Calculated properties

| crystal | symmetry | functional | result |
|---|---|---|---|
| TiVW<sub>6</sub> | P4/mmm, tetragonal | DFT-r2SCAN | distance to the convex hull 19 meV atom⁻¹; atomization energy per atom 7.22 eV per atom; density of states at the Fermi level 0.51 per eV per atom; bare Sommerfeld coefficient 9.60 mJ/(mol K²); calculated density 16.11 g/cm3; heat of formation with spin-orbit effects included -0.058 eV per atom |
| Ru<sub>2</sub>VGe | P4/mmm, tetragonal | DFT-r2SCAN | distance to the convex hull 77 meV atom⁻¹; atomization energy per atom 5.63 eV per atom; density of states at the Fermi level 0.36 per eV per atom; bare Sommerfeld coefficient 3.36 mJ/(mol K²); calculated density 10.07 g/cm3 |
| Ba6Pd2PtAg | R3 | DFT-r2SCAN | distance to the convex hull 53 meV atom⁻¹; atomization energy per atom 3.37 eV per atom; density of states at the Fermi level 0.64 per eV per atom; bare Sommerfeld coefficient 15.2 mJ/(mol K²); calculated density 5.37 g/cm3; heat of formation with spin-orbit effects included -0.453 eV per atom |
| Co<sub>5</sub>RhIr<sub>4</sub> | P-1, triclinic | DFT-r2SCAN | distance to the convex hull 73 meV atom⁻¹; atomization energy per atom 5.69 eV per atom; density of states at the Fermi level 0.76 per eV per atom; bare Sommerfeld coefficient 17.9 mJ/(mol K²); calculated density 15.33 g/cm3; heat of formation with spin-orbit effects included 0.058 eV per atom |
| Ti<sub>3</sub>Ta<sub>2</sub>Mo<sub>3</sub> | Immm, orthorhombic | DFT-r2SCAN | distance to the convex hull 94 meV atom⁻¹; atomization energy per atom 5.90 eV per atom; density of states at the Fermi level 1.23 per eV per atom; bare Sommerfeld coefficient 23.28 mJ/(mol K²); calculated density 9.99 g/cm3; heat of formation with spin-orbit effects included -0.043 eV per atom |
| Ba<sub>2</sub>Pd | P6<sub>3</sub>mc, hexagonal | r2SCAN+rVV10 | distance to the convex hull 0.0 meV atom⁻¹; atomization energy per atom 3.38 eV per atom; density of states at the Fermi level 0.43 per eV per atom; bare Sommerfeld coefficient 3.06 mJ/(mol K²); calculated density 4.70 g/cm3 |
| Sc<sub>6</sub>Rh<sub>5</sub>Sn | Immm, orthorhombic | DFT-r2SCAN | distance to the convex hull 81 meV atom⁻¹; atomization energy per atom 5.49 eV per atom; density of states at the Fermi level 0.40 per eV per atom; bare Sommerfeld coefficient 11.4 mJ/(mol K²); calculated density 7.13 g/cm3; heat of formation with spin-orbit effects included -0.931 eV per atom |
| Lu<sub>3</sub>Ru | Pnma, orthorhombic | DFT-r2SCAN | distance to the convex hull 0.0 meV atom⁻¹; atomization energy per atom 5.19 eV per atom; density of states at the Fermi level 0.53 per eV per atom; bare Sommerfeld coefficient 5.00 mJ/(mol K²); calculated density 10.72 g/cm3 |
| La<sub>8</sub>Co<sub>4</sub>Ag | C2/m, monoclinic | DFT-r2SCAN | distance to the convex hull 102 meV atom⁻¹; atomization energy per atom 4.08 eV per atom; density of states at the Fermi level 0.79 per eV per atom; bare Sommerfeld coefficient 24.2 mJ/(mol K²); calculated density 6.31 g/cm3 |
| Hf<sub>2</sub>AuAl | P4/mmm, tetragonal | DFT-r2SCAN | distance to the convex hull 96 meV atom⁻¹; atomization energy per atom 5.37 eV per atom; density of states at the Fermi level 0.76 per eV per atom; bare Sommerfeld coefficient 7.20 mJ/(mol K²); calculated density 12.85 g/cm3; heat of formation with spin-orbit effects included -0.449 eV per atom |
| La<sub>3</sub>Pt<sub>4</sub>In<sub>2</sub>Ge<sub>2</sub> | P-3m1, trigonal | DFT-r2SCAN | distance to the convex hull 41 meV atom⁻¹; atomization energy per atom 5.32 eV per atom; density of states at the Fermi level 0.41 per eV per atom; bare Sommerfeld coefficient 10.8 mJ/(mol K²); calculated density 10.22 g/cm3; heat of formation with spin-orbit effects included -1.021 eV per atom |
| Ti<sub>5</sub>In<sub>2</sub>Sn | I4/mmm, tetragonal | DFT-r2SCAN | distance to the convex hull 8 meV atom⁻¹; atomization energy per atom 4.23 eV per atom; density of states at the Fermi level 0.60 per eV per atom; bare Sommerfeld coefficient 11.36 mJ/(mol K²); calculated density 6.55 g/cm3; heat of formation with spin-orbit effects included -0.298 eV per atom |